{"compound": "cubic SrF2", "space_group": "Fm-3m", "method": "PBE+D3(BJ)", "unit cell volume [Å³]": 198.8, "number of formula units Z": 4}
{"compound": "carbon disulfide (CS2)", "space_group": "P4_2/mnm", "method": "PET-OMat-S+D3(BJ) (machine-learned potential)", "volume of the conventional unit cell (Z = 2) [Å³]": 160.0}
{"compound": "RuFeO4", "space_group": "P2_1/c", "method": "r2SCAN+U", "cell volume V [Å³]": 126.4, "number of atoms in the cell": 12}
{"compound": "Co2CsO4", "space_group": "I4/mmm", "method": "r2SCAN+U", "unit cell volume [Å³]": 222.9, "number of formula units Z": 2}
{"compound": "L12 titanium trialuminide", "space_group": "Pm-3m", "method": "PBEsol", "unit cell volume [Å³]": 61.58, "number of atoms in the cell": 4, "volume per atom [Å³]": 15.39}
{"compound": "Tl2Nb5Te2", "space_group": "I4/mmm", "method": "r2SCAN+rVV10", "unit cell volume (18 atoms) [Å³]": 408.2}
{"compound": "PdTiSi", "space_group": "P6_3mc", "method": "PET-OMat-S (machine-learned potential)", "cell volume V [Å³]": 92.32, "number of atoms in the cell": 6, "volume per atom [Å³]": 15.39}
{"compound": "Ti2AlN", "space_group": "R3m", "method": "SevenNet-l3i5 (machine-learned potential)", "unit cell volume (hexagonal axes) [Å³]": 159.4, "number of atoms in the cell": 12}
{"compound": "PdCo2Se4", "space_group": "C2/m", "method": "PET-OMat-S (machine-learned potential)", "volume of the unit cell (Z = 2) [Å³]": 252.2, "volume per atom [Å³]": 18.02}
{"compound": "TaS2", "space_group": "Fmm2", "method": "rVV10", "cell volume V (12 atoms) [Å³]": 242.6}
{"compound": "MgSe", "space_group": "R3m", "method": "PET-MAD-S 1.6 (machine-learned potential)", "volume of the conventional unit cell (hexagonal axes) [Å³]": 475.1, "number of formula units Z": 9}
{"compound": "Ge6Si3C", "space_group": "R3m", "method": "PBEsol", "unit cell volume (hexagonal axes) [Å³]": 591.6, "number of formula units Z": 3}